First-principles data

CaSnS3 [R-3, No. 148] by r2SCAN -> volume 24.0 Å³/atom
Sc2Cr4Si3C3 [C2/c, No. 15] by r2SCAN -> shear modulus 110 GPa, Young's modulus 263 GPa, Poisson ratio 0.19, density 4.88 g/cm³, hydrostatic bulk modulus 141 GPa, universal anisotropy index 0.17
film of Sc(0001) on orthorhombic perovskite-type LaScO3(001) by r2SCAN+rVV10 -> spacing 1.33 Å
LaBiV2O8 [I-4m2, No. 119] by r2SCAN -> isochoric specific heat at 298 K 0.396 J/(g K)
Ba5GeO4Br6 [C2/c, No. 15] by r2SCAN+rVV10 -> energy above hull 0.0 meV/atom, cohesive energy 4.89 eV/atom, density 4.98 g/cm³
Mg2CoNb2O8 [C2/c] by r2SCAN+U -> highest phonon frequency 861 cm-1, mean phonon frequency 381 cm-1, Debye temperature of the mean phonon frequency 731 K, widest phonon gap 0 cm-1, zero point energy 70.9 meV/atom, isochoric specific heat at 298 K 0.574 J/(g K)
CsRbMnF6 [F-43m, No. 216] by r2SCAN+U -> site moments (Mn) 2.50 μB
C6H15ClN2S [P-1, No. 2] by r2SCAN+rVV10 -> quadrupole coupling size (Cl) 5.09 MHz, highest NQR line (Cl) 2.84 MHz
Ti7Sn [I4/mmm, No. 139] by r2SCAN (remark: doubtful) -> volume 17.8 Å³/atom
Ni2AlSi [P6_3/mmc, No. 194] by r2SCAN -> states at the Fermi level 0.27 per eV per atom
NdTbH2I4 [P-6m2, No. 187] by r2SCAN+rVV10 -> electron density of states mass 4.2 m_e, effective density of conduction states at 300 K 2.2e+20 per cm³, distance to the next conduction band 0.36 eV, hole mass 1.5 m_e, hole density of states mass 2.1 m_e, effective density of valence states at 300 K 7.8e+19 per cm³
BaSrPbF6 [Imm2, No. 44], under uniaxial strain of +2% in the [100] direction by HSE03 -> calculated smallest direct gap 6.508 eV
glassy 41.8Ga2O3–58.2SnO2 (mol%) by r2SCAN+rVV10 (remark: a learned potential made the glass; this method failed its lab check; its conductivities tend to be low) -> Allen-Feldman thermal conductivity at 300 K 0.865 W/(m K), thermal diffusivity at 300 K 0.339 mm²/s
Ta3AlC [Cmcm, No. 63], (011) face by PBEsol -> work function 4.23 eV
TaCr2 [Fd-3m] by r2SCAN -> reflectance (450 nm) 66 %, reflectance (550 nm) 65 %, reflectance (633 nm) 64 %, reflectance (650 nm) 64 %
ZnBe2S3 [Fdd2, No. 43], Zn_S defect, 16b lattice site, (x, y, z) = (0.02, 0.08, 0.62), growth limit where this defect forms most easily by r2SCAN with HSE06 band edges -> formation energy with Fermi level in mid gap 3.57 eV
ZnAlON [Pca21], at 300 K by r2SCAN -> median free path (heat carriers) 310 nm, median speed (heat carriers) 3.9 km/s, median lifetime (heat carriers) 62 ps
ordered Ta0.5Nb0.5Mo [Fm-3m, No. 225] by r2SCAN -> elastic constant (C11) 396 GPa, elastic constant (C12) 154 GPa, elastic constant (C44) 58.6 GPa
TiFeRhAl [F-43m, No. 216], (100) face, outermost layer TiAl, subsurface FeRh by r2SCAN -> work function 4.08 eV
HfCo2P2 [I4/mmm, No. 139] by PBEsol+DMFT -> calculated band gap 0.00 eV
La2YAu2 [P4/mbm] by r2SCAN -> electrons per atom (filled shells, Au 5d) 9.5, band centre from the Fermi level (filled shells, Au 5d) -5.03 eV
RbErTe2 [R-3m, No. 166] by HSE06 -> volume 37.2 Å³/atom
Zr3ReAl3Si2 [P-62m] by rMS-RPBEl -> volume 17.4 Å³/atom
TaAgAu2 [P4/mmm] by r2SCAN -> resistivity times mean free path along worst axis 12.5 ×10⁻¹⁶ Ω m²